Computed values

Compound	Symmetry	System	Theory	Remark	Result
MnP-type WP	Pnma	-	r2SCAN	-	permittivity at 633 nm (ε1) 7.2; permittivity at 633 nm (ε2) 26
AgCuCdSnSe2S2	P-4	2 + 2 superlattice	MACE-MPA-0 (machine-learned potential)	-	volume 25.3 Å³ per atom
HgGaAlS3Se	P1	-2% equibiaxial strain in (010)	r2SCAN	-	energy relative to the unstrained cell 4.849 meV/atom; mean in-plane stress, positive in tension -1.662 GPa
Cs2RbCo2F7	Imm2	-	r2SCAN+U	-	nearest neighbours (Co–F) 2.02 Å; nearest neighbours (Rb–F) 2.91 Å; nearest neighbours (Cs–F) 2.96 Å
Pt2Sn3	R-3c	-	optB86b-vdW	-	density of states within about 0.4 eV of the Fermi level 0.434 states/eV per atom
NiSn4	P4/mmm	-	r2SCAN	-	interband ε2 (3 eV) 13; interband ε2 (5 eV) 4.6
film of InP (100) on ZnSnP2 (100), fit 3	-	-	r2SCAN+rVV10 with dielectric-dependent hybrid r2SCAN band edges	not checked against measurements	valence offset (film less substrate) -0.18 eV; conduction offset (film less substrate) -0.42 eV
NaV5Br12	P1	-	r2SCAN+U+rVV10	-	energy above hull 8 meV/atom; density 4.36 g/cm³
LiSiC	P-3m1	-	r2SCAN	-	volume 12.5 Å³ per atom
CuIn2PS2	I-4m2	point defect Cu(In), at the defect's most favorable μ limit	r2SCAN with HSE06 band edges	further charges may be stable	formation energy with Fermi level in mid gap 1.56 eV
CrTa2O5N	Cmmm	-	HSE06	-	sizes of the largest moments within atomic spheres (Cr) 2.47 μB
ordered KBa0.5Ca0.5Sb	Pmc2_1	-	r2SCAN+rVV10 shifted to the HSE06 gap	-	calculated onset above band gap 0.08 eV; onset of direct absorption at 10 per μm 2.36 eV; direct absorption at 589 nm 4.2 per μm; efficiency of an ideal solar cell 0.5 μm thick by direct absorption 24.8 %
HfTaNb2	P4/mmm	-	r2SCAN	-	bulk modulus 152 GPa
tetragonal LaVO4	-	point defect Mo(V)	DD-RSH-CAM	further charges may be stable	transition level above valence band (+1/0) 4.76 eV; transition level below conduction band (+1/0) 1.49 eV
ordered W0.5Mo0.5	P4/nmm	-	r2SCAN	-	states at the Fermi level per eV per atom of its element (W 5d) 0.39; states at the Fermi level per eV per atom of its element (Mo 4d) 0.44
La2Ti2SiO9	C2/m	point defect Hf(La) (19-fold site), site fraction 1/4	PBEsol	doubtful: the moment doesn't fit the electron count, so bands are partly filled on this k-mesh	net spin moment of the cell 0.500 μB; largest spin moment on one atom 0.267 μB
Ga7N3As4	R3	point defect P(N), site fraction 1/6	r2SCAN	-	calculated widest gap near the Fermi level 0.629 eV; calculated gap between filled and empty levels 0.629 eV
PrNi2Bi2	P4/nmm	-	r2SCAN	-	states at Fermi level with spin-orbit coupling 0.42 per eV per atom
film of CdZnTe2 (112) [zincblende (110)] on ZrSiO4 (110)	-	-	r2SCAN+rVV10 with HSE06 band edges	-	valence offset (film less substrate) 3.87 eV; conduction offset (film less substrate) -1.09 eV
ZrAg5Ga	P4/mmm	-	SevenNet-0 (machine-learned potential)	-	energy of formation 0.02 eV per atom
ScS	P63/mmc	(10-11) surface, ending in Sc over S	r2SCAN	-	work function 3.04 eV
LaNiIn	C2/m	-	r2SCAN	-	plasma frequency 3.04 eV; rms Fermi velocity 3.83 ×10⁵ m/s; resistivity times mean free path 22.6 ×10⁻¹⁶ Ω m²; lowest plasma frequency 2.71 eV; highest plasma frequency 3.34 eV; resistivity times mean free path along best axis 18.2 ×10⁻¹⁶ Ω m²
ordered In0.5Ga0.5AlO3	C2/c	-	r2SCAN	without LO-TO splitting	top optical phonon 890 cm⁻¹
Ca2GaVO6	P2_1/c	-	r2SCAN	-	rms displacement at 298 K (V, a) 0.065 Å; rms displacement at 298 K (V, b) 0.066 Å; rms displacement at 298 K (V, c) 0.065 Å; rms displacement at 298 K (O, a) 0.078 Å; rms displacement at 298 K (O, b) 0.079 Å; rms displacement at 298 K (O, c) 0.078 Å